First-principles data

## In2S3 (space group R3m, no. 160), temperature: 300, bands: hse06, carriers: electrons, doping: 19
AMSET without the carriers' screening of phonons (r2SCAN's bands fitted to HSE06's, with spin-orbit coupling) results
S (AMSET, ne = 10¹⁹ cm⁻³, T = 300 K): -117 μV/K
maximum n-type power factor at 300 K (AMSET): 2.1 μW/(cm K²)
(S²σ)_max along the best-performing axis (n-type, T = 300 K, AMSET): 2.3 μW/(cm K²)
n-type power factor anisotropy at 300 K (AMSET, best-axis peak over worst-axis value at the same doping): 1.2
zT_max (n-type, 300 K, assumed κ_lat): 0.06